First-principles data

Ca4As2O (I-42d)
functional: DFT-HSE06
theoretical energy band gap: 1.53 eV

LiYMo2O8 (#2)
functional: DFT-HSE06
theoretical energy band gap: 4.70 eV

Mg2HgCdS4 (#121)
functional: DFT-HSE06
theoretical energy band gap: 2.58 eV

TaZn7 (#225)
functional: DFT-r2SCAN
theoretical energy band gap: 0.00 eV

CdZn4Se2Te3 (R3m)
functional: DFT-HSE06
theoretical energy band gap: 1.12 eV

Gd4UN5 (#87)
functional: DFT-HSE06
theoretical energy band gap: 0.00 eV

CaSmCuO3Cl (P4/nmm)
functional: DFT-HSE06
remark: 4f levels left out
theoretical energy band gap: 2.75 eV

Zn3GaAlSe6 (#146)
functional: DFT-r2SCAN
theoretical energy band gap: 2.10 eV

Cs2NpO4 (#139)
functional: DFT-HSE06
theoretical energy band gap: 3.32 eV

Hf5Mo2 (#139)
functional: OFR2
theoretical energy band gap: 0.00 eV

ScNi6Ge6 (P6/mmm)
functional: DFT-r2SCAN
theoretical energy band gap: 0.00 eV

Ti4SiCN2 (#25), at the lattice parameters of Mo4SiCN2
functional: DFT-HSE06
theoretical energy band gap: 0.00 eV

MgPu2O8 (#12)
functional: DFT-HSE06
theoretical energy band gap: 3.07 eV

KMg(NH)(NH2) (#62)
functional: DFT-r2SCAN
theoretical energy band gap: 2.34 eV

MgAl10O16 (#160)
functional: PBE0
theoretical energy band gap: 7.36 eV

cubic KClO4 (F-43m)
functional: DD-r2SCANH
theoretical energy band gap: 10.43 eV
measured: KClO4 (Pnma): band gap = 6.0 eV (approximate value)